Computed values

α-gallium oxyhydroxide, at 300 K
functional: DFT-r2SCAN
κ_L along a: 8.7 W/m-K
phonon thermal conductivity along b: 18 W/m-K
c-axis lattice thermal conductivity: 9.7 W/m-K

TiCu on top of Si(100)
functional: DFT-r2SCAN
interfacial energy per unit area (γ_int): -0.38 J/m²

O5Pb3Ti in P21
functional: DFT-r2SCAN
total magnetic moment per atom: 0.0 Bohr magnetons per atom

AsPSe4 in C2/c
functional: r2SCAN + spin-orbit coupling
SOC-induced valence-band spin splitting: 0.00 meV
coefficient α of the SOC-induced valence-band spin splitting: 0.00 eV Å
conduction-band spin splitting: 0.00 meV
spin-splitting coefficient α for conduction electrons: 0.00 eV Å

MgSi0.875Ge0.125P2 in I-42d, random solid solution
functional: DFT-HSE06
theoretical electronic band gap: 2.0 eV

Y4N3 in Pm-3m
functional: DFT-r2SCAN
imaginary part of the interband dielectric function at 3 eV: 5.3
imaginary part of the interband dielectric function at 5 eV: 4.9

Cu3STe2 in Cmcm
functional: DFT-r2SCAN
volume-normalised absorption cross-section of a small spherical particle in water over 400–700 nm: 16 μm²/μm³
volume-normalised absorption cross-section of a small spherical particle in water over 700–1350 nm: 14 μm²/μm³

monoclinic hafnia in P21/c, Si–vacancy defect pair (Si_Hf–v_O)
functional: DFT-HSE06
remark: some electrons of Si_Hf(-2) may be the host's own
association energy ((Si_Hf-v_O)²⁻ formed from Si_Hf²⁻ + v_O⁰, isolated defects minus complex): 0.78 eV

Sr4InSn3 in Pmm2
functional: DFT-r2SCAN
E_form: -0.8 eV atom⁻¹

V9Nb2 in C2/m
functional: PET-OMAD-S (machine-learned potential)
frequency of the lowest Γ-point optical mode (negative values denote imaginary frequencies): 93.31 cm⁻¹

Cu2Li2O6Te in C2/m
functional: DFT-r2SCAN
hole band mass in a direction inclined at 2° to [100]: 2.3 m₀
effective mass of holes in the b direction: 9.1 m₀
hole effective mass at 2° from the normal to the ab plane: 19 m₀

Cu2IrPt in P4mm
functional: revTPSS
electronic density of states near the Fermi level (within about 0.2 eV): 0.964 states/eV per atom
⟨v_F⟩: 3.244 10⁵ m/s